DFT results

Calculations on Ac2Al9 (Cmcm) (elements: metals) with r²SCAN (remark: another defect is cheaper) yield a minimum anti-site pair energy of 3.03 eV.
Calculations on Sc8InS4 (I4/m) with r²SCAN yield a minimum anti-site pair energy of 2.99 eV.